1. monoclinic Fe1 Li1 O6 Pb2 in C2/c, No. 15: PET-OMat-S (machine-learned potential) (remark: not the ground state) unit cell volume 552.2 Å³, number of formula units Z 4
2. rhombohedral F6 Sr1 Zr1 in R-3, No. 148: GAM cell volume V (hexagonal axes, 24 atoms) 531.6 Å³, volume per atom 22.15 Å³
3. half-Heusler ZrCoBi: DFT-r2SCAN unit cell volume (12 atoms) 236.5 Å³
4. orthorhombic B1 Bi1 Ti1 in Cmcm, No. 63: DFT-r2SCAN cell volume 216.6 Å³, number of atoms in the cell 12